{"compound": "rhombohedral Hg2Mn3S2Te3", "space_group": "R3m, No. 160", "system": "on the lattice of Hg2Zn3S2Te3", "method": "PBEsol", "net magnetic moment [μB/atom]": 1.45}
{"compound": "tetragonal FeIr3Al2", "space_group": "P4/mmm, No. 123", "method": "r2SCAN", "net magnetic moment [μB/atom]": 0.73}
{"compound": "rosiaite-type NiSb2O6", "method": "r2SCAN", "net magnetic moment [μB/atom]": 0.22}
{"compound": "Al4Si3", "space_group": "R-3m", "method": "r2SCAN", "net magnetic moment [μB/atom]": 0.00}
{"compound": "rhombohedral CoCu", "space_group": "R-3m, No. 166", "system": "(11-20) facet, 3.7 Å film", "method": "PBEsol", "net magnetic moment [μB/atom]": 0.91}
{"compound": "trigonal Al2GeSb2", "space_group": "P3m1, No. 156", "method": "r²SCAN+rVV10", "net magnetic moment [μB/atom]": 0.00}
{"compound": "monoclinic Na2Pb3USe6", "space_group": "C2/m, No. 12", "method": "r²SCAN+rVV10", "net magnetic moment [μB/atom]": 0.00}
{"compound": "rhombohedral SrSi9", "space_group": "R-3m, No. 166", "method": "r2SCAN", "net magnetic moment [μB/atom]": 0.00}
{"compound": "orthorhombic Fr2Mn2BrCl5", "space_group": "Amm2, No. 38", "system": "+0.8% uniaxial strain along [100]", "method": "HSE06", "remark": "not the ground state", "net magnetic moment [μB/atom]": 1.00}
{"compound": "hexagonal BaSr2PN", "space_group": "P63/mmc, No. 194", "method": "r2SCAN", "net magnetic moment [μB/atom]": 0.00}
{"compound": "orthorhombic Ca2CuO3", "space_group": "Immm, No. 71", "method": "r²SCAN+U", "net magnetic moment [μB/atom]": 0.00}
{"compound": "triclinic KMnMo2O8", "space_group": "P-1, No. 2", "method": "r²SCAN+U", "net magnetic moment [μB/atom]": 0.00}
{"compound": "rhombohedral Rb2PbMnI6", "space_group": "R-3, No. 148", "method": "r²SCAN+U+rVV10", "net magnetic moment [μB/atom]": 0.00}
{"compound": "tetragonal VPt9In2", "space_group": "P4/mmm, No. 123", "method": "r2SCAN", "net magnetic moment [μB/atom]": 0.00}
{"compound": "tetragonal Pd14GaAl", "space_group": "P4/mmm, No. 123", "method": "r2SCAN", "net magnetic moment [μB/atom]": 0.00}
{"compound": "alpha-Zn2V2O7", "method": "r²SCAN+rVV10", "net magnetic moment [μB/atom]": 0.00}